Tl3Mg2SbS6 (C2/m, #12)
functional: r²SCAN
V/N: 23.3 Å³ per atom